DFT results

With HSE06+SOC, we obtain for Bi3InSn2Se8 in C2/m a hole mass in the heaviest direction of 0.87 m_e, a hole density of states mass of 0.90 m_e and an effective density of valence states at 300 K of 2.1e+19 per cm³.